DFT results

We ran r²SCAN on the Ca 2p core level of intermetallic Ca2Tl8Pb (P4/mmm) (reference: calcium, in space group 225) and found that its binding energy from the Fermi level is 345.92 eV, its binding energy shift is -0.28 eV, its initial state part of the shift is -0.24 eV and its screening part of the shift is -0.04 eV.
When the Rh 3d core level of L12 TiRh3 (reference: rhodium, in space group 225) is calculated with r²SCAN, the binding energy from the Fermi level is 306.97 eV, the binding energy shift is -0.23 eV, the initial state part of the shift is -0.42 eV and the screening part of the shift is 0.19 eV.
We ran r²SCAN on the Nb 3d core level of intermetallic Nb5Mo (Cmmm) (reference: niobium, in space group 229) and found that its binding energy from the Fermi level is 202.34 eV, its binding energy shift is 0.04 eV, its initial state part of the shift is 0.01 eV and its screening part of the shift is 0.03 eV.
We ran HSE06 on the C 1s core level of Ti2AlC MAX phase (P63/mmc) and found that its binding energy from the Fermi level is 281.43 eV.
When the In 3d core level of intermetallic Ti2In5 (P4/mbm) (reference: indium, in space group 139) is calculated with r²SCAN, the binding energy from the Fermi level is 443.79 eV, the binding energy shift is -0.11 eV, the initial state part of the shift is -0.04 eV and the screening part of the shift is -0.07 eV.
We ran r²SCAN on the Sc 2p core level of scandium germanide Sc5Ge4 (Pnma) (reference: scandium, in space group 194) and found that its binding energy from the Fermi level is 398.57 eV, its binding energy shift is 0.27 eV, its initial state part of the shift is 0.09 eV and its screening part of the shift is 0.18 eV.